Computed values

Q: What does r2SCAN give for TaTi3P4 (C2)?
A: The average distance between Ti and its 6 nearest neighbours is 2.522 Å and the average distance between Ta and its 6 nearest neighbours is 2.529 Å.